Formula	Symmetry	System	Method	Computed band gap [eV]	measured
B7Bi3As2Sb2	R3m	-	HSE	0.9	-
zinc-blende SiGe	-	+2.4% axial strain in the [001] direction	MS2	0.8	Si0.5Ge0.5 (alloy, amorphous): optical gap 1.43 eV (film, hydrogenated a-Si,Ge:H, about 50 at.% Ge, magnetron sputtered, Tauc plot)
Ti2Nb7WTe4Se12	P-6m2, hexagonal	-	r²SCAN	0.0	-
RuPtP	F-43m	(110) surface, 15.7 Å film	GGA-PBEsol	0.0	-
CrTiSnO6	P42nm	-	r²SCAN+U	0.5	-
YAl3N4	Cm, monoclinic	-	evGW0	4.2	-
PbBe2(PO4)2	P21/c, monoclinic	-	r²SCAN	5.2	-
VCuSb	P4/nmm, tetragonal	-	r²SCAN	0.0	-
C13H10BrNO2	P-1, triclinic	-	HSE	3.0	-
ScHfSn	P4/nmm	-	HSEsol+SOC	0.0	-
TiTa4	R-3m, rhombohedral	-	HSE	0.0	-
Hf3SiO8	P-43m, cubic	-	HSE	6.0	-